{"compound": "LaMgO6SrTa", "space_group": "F-43m, #216", "method": "r²SCAN", "Vzz(Sr) [×10²¹ V/m²]": 0.00, "Vzz(La) [×10²¹ V/m²]": 0.00, "Vzz(Mg) [×10²¹ V/m²]": 0.00, "Vzz(Ta) [×10²¹ V/m²]": 0.00, "Vzz(O) [×10²¹ V/m²]": 2.81, "O quadrupolar asymmetry parameter ηQ": 0.46}